Task: estimate the r2SCAN result for fcc Co.
Answer: unit cell volume 43.37 Å³, number of atoms in the cell 4 and volume per atom 10.84 Å³

Task: estimate the BLYP result for Ca2BiTaO6 (space group P4/mmm, #123).
Answer: unit cell volume (10 atoms) 158.3 Å³

Task: estimate the PBEsol result for Fe12NiPd3 (space group Pm-3m, #221).
Answer: unit cell volume 193.5 Å³ and number of atoms in the cell 16

Q: What does LDA give for BaZnNiGa (space group R3m, #160)?
A: The unit cell volume (hexagonal axes, 12 atoms) is 257.6 Å³.

Task: estimate the PBEsol result for h-ZrRuP.
Answer: unit cell volume 134.1 Å³, number of atoms in the cell 9 and volume per atom 14.90 Å³

Q: What does r2SCAN give for NbZn2 (space group Fd-3m, #227)?
A: The unit cell volume (Z = 8) is 353.3 Å³.

Q: What does TM give for SnSi3O8 (space group Cmmm, #65)?
A: The unit cell volume is 213.5 Å³ and the number of formula units Z is 2.

Q: What does vdW-DF3-opt2 give for CsLaP4O12 (space group P21, #4)?
A: The unit cell volume (Z = 2) is 588.6 Å³.

Task: estimate the r2SCAN result for BaPd4SnAs2 (space group P4/mmm, #123).
Answer: unit cell volume 163.8 Å³ and number of atoms in the cell 8

Q: What does r2SCAN+rVV10 give for Cu2ZnSnO4 (space group P21, #4)?
A: The unit cell volume (32 atoms) is 393.0 Å³.

Task: estimate the r2SCAN result for Sc6CuC4 (space group Cmcm, #63).
Answer: unit cell volume 660.4 Å³, number of formula units Z 4 and volume per atom 15.01 Å³

Q: What does PBEsol give for Li2BiNbO6 (space group R3)?
A: The unit cell volume (hexagonal axes, Z = 3) is 330.7 Å³.

Q: What does HISS give for Y6Zn2AlIn3 (space group I4mm, #107)?
A: The unit cell volume is 593.6 Å³ and the number of formula units Z is 2.

Task: estimate the r2SCAN result for GeTi3C3Sn (space group Pmmm, #47).
Answer: unit cell volume 102.4 Å³, number of formula units Z 1 and volume per atom 12.80 Å³

Q: What does r2SCAN give for Ba2Al3GaO8 (space group P3)?
A: The unit cell volume is 212.1 Å³ and the number of formula units Z is 1.

Task: estimate the PBEsol result for ZrAl4C4 (space group P-3m1, #164).
Answer: unit cell volume (Z = 2) 211.1 Å³

Task: estimate the LDA result for Pd3In (space group P4/mmm, #123).
Answer: unit cell volume (Z = 3) 182.2 Å³

Task: estimate the r2SCAN result for NaLaTaMoO6 (space group P21, #4).
Answer: unit cell volume 253.0 Å³ and number of atoms in the cell 20

Q: What does r2SCAN give for Y2Rh2In (space group P4/mbm, #127)?
A: The unit cell volume is 210.6 Å³ and the number of atoms in the cell is 10.

Q: What does r2SCAN give for TaO2 (space group P21/c, #14)?
A: The unit cell volume (Z = 4) is 139.9 Å³.

Task: estimate the PBEsol result for SrHfBi2Sb2 (space group Aem2, #39).
Answer: unit cell volume (24 atoms) 701.2 Å³

Task: estimate the r2SCAN+U result for Sr3Mn2TaO9 (space group P-3m1, #164).
Answer: unit cell volume (Z = 1) 179.7 Å³

Task: estimate the PBE result for ZnSnAs2 (space group Pna21).
Answer: unit cell volume 420.3 Å³ and number of formula units Z 4

Task: estimate the r2SCAN result for InGaSbAs (space group P4/nmm, #129).
Answer: unit cell volume 191.3 Å³, number of formula units Z 2 and volume per atom 23.91 Å³

Q: What does r2SCAN give for BaFe2As2 (space group I4/mmm)?
A: The unit cell volume is 215.2 Å³, the number of formula units Z is 2 and the volume per atom is 21.52 Å³.

Task: estimate the PET-OMAD-S (machine-learned potential) result for SrMoNO2 (space group P4/mmm, #123).
Answer: unit cell volume 61.57 Å³ and number of formula units Z 1

Q: What does LDA give for RuB (space group I41md, #109)?
A: The unit cell volume is 78.78 Å³, the number of formula units Z is 4 and the volume per atom is 9.848 Å³.

Task: estimate the r2SCAN result for Ca2FeSbO6 (space group P21/c).
Answer: unit cell volume (20 atoms) 233.2 Å³

Q: What does PET-MAD-S 1.6+D3(BJ) (machine-learned potential) give for bismuthinite (Bi2S3)?
A: The unit cell volume (Z = 4) is 499.3 Å³ and the volume per atom is 24.96 Å³.

Q: What does r2SCAN give for Fe5GeB2 (space group I4/mcm, #140)?
A: The unit cell volume is 328.3 Å³ and the number of formula units Z is 4.

Task: estimate the r2SCAN+rVV10 result for Cs2TlBiBr6 (space group Fm-3m, #225).
Answer: unit cell volume (Z = 4) 1647 Å³ and volume per atom 41.17 Å³

Q: What does PET-OMat-S (machine-learned potential) give for Lu6TeSSe (space group Cm, #8)?
A: The unit cell volume is 454.0 Å³, the number of atoms in the cell is 18 and the volume per atom is 25.22 Å³.